First-principles data

orthorhombic K2GdF5 in Pnma by r2SCAN shifted to the HSE06 gap => n∞ 1.44, optical permittivity ε_opt 2.09, index of refraction at 589 nm 1.45, long-wavelength birefringence 0.002, birefringence (λ = 589 nm) 0.002, Abbe number Vd 120
hexagonal U2PtAl3 in P63/mmc by r2SCAN => magnetic moment per atom 0.72 μB per atom
monoclinic C4H12N6 in P21/c by r2SCAN+rVV10 => hull distance 281 meV per atom, E_coh 3.98 eV/atom, density 1.47 g cm⁻³
orthorhombic MoO2F2 in Cmcm, evaluated at temperature T = 600 K by r2SCAN+rVV10 => median heat-carrier MFP 2.2 nm, v_median of heat-carrying phonons 2.7 km/s, median lifetime of heat-carrying phonons 0.61 ps
tetragonal Y5Bi4Te in I4/m by r2SCAN+rVV10 => theoretical energy gap 0.00 eV
orthorhombic Hf2ZrC3 in Pnma by r2SCAN => 5d orbital population per Hf atom (occupied states) 2.7, 4d orbital population per Zr atom (occupied states) 2.7, 2p orbital population per C atom (occupied states) 3.3, carbon 2p band centre (filled states only, Fermi level at zero) -2.74 eV
tetragonal ordered Hf2.5Zr0.5Os2 in P4/mmm, (100) surface by the study of adsorption in HSE06 (starting from r2SCAN's structures) (remark: on one of two sides that nearly tie) => adsorption energy E_ads of H at the HSE06 level -1.062 eV
monoclinic Zr2Se3S3 in Pm by r2SCAN and r2SCAN+rVV10 => optical permittivity ε_opt 7.91, vibrational part of the static dielectric constant 3.00, index of refraction (n) 2.81, birefringence Δn 0.741, normal-incidence reflectance below the band gap 0.226, electronic contribution to the polarizability 30.5 Å³ per formula unit